Within HSE06, Ni replacing Al in amorphous Al0.25Hf0.125O0.625 (site-to-site average) (remark: this method missed its lab check; a learned potential made the glass) is found to have a vertical (Franck–Condon) -2 → -1 transition level above the VBM of 2.93 eV and a vertical (Franck–Condon) -2 → -1 transition level below the CBM of 2.80 eV.
NiIr3 [P-6m2] was studied in r2SCAN, where its V/N equals 13.5 Å3/atom.